{"compound": "molybdenum diboride (MoB2)", "space_group": "#194", "method": "PET-MAD-S 1.6 (machine-learned potential)", "unit cell volume [Å³]": 109.7, "number of atoms in the cell": 12}
{"compound": "AlZrTaC3", "space_group": "#15", "method": "PW91", "unit cell volume (Z = 4) [Å³]": 276.0, "volume per atom [Å³]": 11.50}
{"compound": "BiTeS", "space_group": "#12", "method": "PET-OMAD-S (machine-learned potential)", "unit cell volume [Å³]": 359.4, "number of atoms in the cell": 12, "volume per atom [Å³]": 29.95}
{"compound": "KF2", "space_group": "I4/mmm", "method": "HSE06", "unit cell volume (6 atoms) [Å³]": 103.4}
{"compound": "ScAg3GaBi3", "space_group": "P3m1", "method": "r²SCAN+rVV10", "cell volume (80 atoms) [Å³]": 1930}
{"compound": "GeVCSn", "space_group": "#156", "method": "PBEsol", "unit-cell volume (4 atoms) [Å³]": 70.95}
{"compound": "Bi2PS2", "space_group": "C2/m", "method": "PBEsol", "unit cell volume [Å³]": 477.9, "number of formula units Z": 4, "volume per atom [Å³]": 23.89}
{"compound": "tetragonal barium tungstate", "method": "MACE-MPA-0 (machine-learned potential)", "volume of the unit cell [Å³]": 423.4, "number of formula units Z": 4, "volume per atom [Å³]": 17.64}
{"compound": "Ga2BNP2", "space_group": "Cm", "method": "r2SCAN", "cell volume V (Z = 2) [Å³]": 170.1}
{"compound": "Ti5SnSb2", "space_group": "#140", "method": "r2SCAN", "unit cell volume (Z = 4) [Å³]": 597.4, "volume per atom [Å³]": 18.67}
{"compound": "Pt2Ni3", "space_group": "#139", "method": "PBEsol", "unit cell volume (10 atoms) [Å³]": 123.8}
{"compound": "CoPt3Si8", "space_group": "#221", "method": "LDA", "unit cell volume [Å³]": 176.6, "number of formula units Z": 1}